DFT results

| crystal | space group | theory | result |
|---|---|---|---|
| TaRu6Al5 | Cmmm, orthorhombic | r2SCAN | unit cell volume 329.1 Å³; number of atoms in the cell 24; volume per atom 13.71 Å³ |
| zinc-blende cadmium selenide | - | bond-order (force field) | unit cell volume 220.8 Å³; number of atoms in the cell 8 |
| InSn | P4/mmm, tetragonal | optB88-vdW | unit cell volume 55.93 Å³; number of formula units Z 1 |
| niobium nitride | I4_1md, tetragonal | PET-OMAD-S+D3(BJ) (machine-learned potential) | unit cell volume (Z = 4) 83.39 Å³; volume per atom 10.42 Å³ |
| titanium orthosilicate | P2, monoclinic | MACE-MPA-0+D3(BJ) (machine-learned potential) | unit cell volume 270.0 Å³; number of atoms in the cell 18 |
| montroydite (HgO) | Pnma | HSE06+D3 | unit cell volume (8 atoms) 137.8 Å³ |
| CsRb2MnO4 | I-4, tetragonal | r2SCAN | unit cell volume 374.1 Å³; number of atoms in the cell 16; volume per atom 23.38 Å³ |
| FeGeF6 | P-1, triclinic | r2SCAN+U | unit cell volume 97.60 Å³; number of formula units Z 1; volume per atom 12.20 Å³ |
| Bi2CdMnO6 | R3, rhombohedral | r2SCAN+rVV10 | unit cell volume (hexagonal axes, 30 atoms) 390.6 Å³; volume per atom 13.02 Å³ |
| ruthenium monoboride | Immm, orthorhombic | PET-MAD-S 1.6 (machine-learned potential) | unit cell volume 81.48 Å³; number of formula units Z 4 |
| copper(II) bromide | I-42d, tetragonal | r2SCAN | unit cell volume 323.5 Å³; number of formula units Z 4 |
| Sr2STe | P4/nmm | PBEsol | unit cell volume 282.7 Å³; number of formula units Z 2 |